Q: What does r²SCAN with spin–orbit coupling give for mobile holes (h⁺) in AlCaB3O7 (space group Cmme)?
A: The (S²σ/τ)_max at T = 300 K is 27 ×10¹⁰ W/(m K² s), the (S²σ/τ)_max at T = 600 K is 39 ×10¹⁰ W/(m K² s) and the (S²σ/τ)_max at T = 900 K is 41 ×10¹⁰ W/(m K² s).